Calculated properties

Q: What does PBEsol give for KLi6AsO6 (R-3m, no. 166)?
A: The orientationally averaged refractive index in the long-wavelength limit is 1.816 and the Δn (ne − no) is 0.004.